First-principles data

r²SCAN+rVV10 gives RbH2Cl (Pmmn) a calculated minimum direct band gap of 6.14 eV.